First-principles data

Formula & Space group & Case & Theory & Remark & Result \\
\hline
sapphire (Al$_{2}$O$_{3}$) & - & carbon-for-aluminum substitution next to a titanium-for-aluminum substitution (C$_{Al}$–Ti$_{Al}$) & hybrid DFT (HSE06) & C_Al–Ti_Al(-1) has rearranged away from the named sites & net spin moment (charge -1) 1 μB \\
Si2N2O & Cmc21 & N on O's site next to N on O's site & hybrid DFT (HSE06) & - & net spin moment (charge +2) 0 μB; net spin moment (charge +1) 1 μB; net spin moment (charge 0) 0 μB; net spin moment (charge -2) 0 μB \\
zinc-blende GaAs & - & boron-for-gallium substitution next to a carbon-for-arsenic substitution (B$_{Ga}$–C$_{As}$) & hybrid DFT (HSE06) & - & net spin moment (charge -1) 0 μB \\
monoclinic HfO2 & P21/c & Si on Hf's site next to a vacancy of Hf & hybrid DFT (HSE06) & the host may rearrange around Si_Hf–v_Hf(0); Si_Hf–v_Hf can rearrange into a lower defect & net spin moment (charge 0) 0 μB \\
ordered Hf$_{0.5}$Zr$_{0.5}$O$_{2}$ & Pc & fluorine-for-oxygen substitution next to a tantalum-for-hafnium substitution (F$_{O}$–Ta$_{Hf}$), ordered alloy phase & hybrid DFT (HSE06) & F_O–Ta_Hf(-6) may not be converged; some electrons of F_O–Ta_Hf(-6) may be the host's own & net spin moment (charge -6) 0 μB \\
diamond cubic Si & Fd$\bar{3}$m & substitutional selenium next to a hydrogen interstitial defect (Se$_{Si}$–H$_{i}$) & hybrid DFT (HSE06) & - & net spin moment (charge +1) 0 μB; net spin moment (charge 0) 1 μB \\
β-Ga$_{2}$O$_{3}$ & - & nitrogen-for-oxygen substitution next to a missing gallium atom (N$_{O}$–v$_{Ga}$) & hybrid DFT (HSE06) & N_O–v_Ga(-4) may not be converged; N_O–v_Ga can rearrange into a lower defect & net spin moment (charge -4) 0 μB \\
wurtzite ZnO & - & copper-for-zinc substitution next to a missing zinc atom (Cu$_{Zn}$–v$_{Zn}$) & hybrid DFT (HSE06) & - & net spin moment (charge 0) 3 μB; net spin moment (charge -1) 2 μB; net spin moment (charge -2) 1 μB \\
bixbyite In$_{2}$O$_{3}$ & Ia$\bar{3}$ & magnesium-for-indium substitution next to a missing indium atom (Mg$_{In}$–v$_{In}$) & hybrid DFT (HSE06) & Mg_In–v_In(+2) can rearrange into a lower defect; the host may rearrange around Mg_In–v_In(+2) & net spin moment (charge +2) 4 μB \\